Simulation summary

According to DFT-r2SCAN, AgO in Pm-3n has a net magnetic moment of 0.00 μB/formula unit.